scandium iron gallium carbide (ScFe₂GaC) (#63) by DFT-r2SCAN → resistivity times mean free path along worst axis 40.3 ×10⁻¹⁶ Ω m²
strontium zirconium palladium arsenide (Sr₂ZrPd₃As₄) (#115) by DFT-r2SCAN → resistivity times mean free path along worst axis 319 ×10⁻¹⁶ Ω m²
Pr-Mg compound PrMg₁₂ (#139) by DFT-r2SCAN → resistivity times mean free path along worst axis 27.9 ×10⁻¹⁶ Ω m²
Hf4Zr3 (P63/m) by DFT-r2SCAN → resistivity times mean free path along worst axis 20.0 ×10⁻¹⁶ Ω m²
Fe-Cu-Zn compound FeCuZn₆ (#123) by DFT-r2SCAN → resistivity times mean free path along worst axis 28.9 ×10⁻¹⁶ Ω m²
NiZn5 (P-62m) by DFT-r2SCAN → resistivity times mean free path along worst axis 8.90 ×10⁻¹⁶ Ω m²
Ca-Pd-Bi compound Ca₂Pd₂Bi (#71) by DFT-r2SCAN → resistivity times mean free path along worst axis 480 ×10⁻¹⁶ Ω m²
La-Zn-In compound LaZnIn₂ (#63) by DFT-r2SCAN → resistivity times mean free path along worst axis 47.0 ×10⁻¹⁶ Ω m²
indium selenide (InSe) (#59) by r2SCAN+rVV10 → resistivity times mean free path along worst axis 229 ×10⁻¹⁶ Ω m²
Ba-Pt-Zn compound BaPt₂Zn₂ (#139) by DFT-r2SCAN → resistivity times mean free path along worst axis 22.2 ×10⁻¹⁶ Ω m²
Y3Ni2Cu9 (Immm) by DFT-r2SCAN → resistivity times mean free path along worst axis 23.3 ×10⁻¹⁶ Ω m²
Hf-Ti-Pd compound HfTiPd₆ (#123) by DFT-r2SCAN → resistivity times mean free path along worst axis 90.1 ×10⁻¹⁶ Ω m²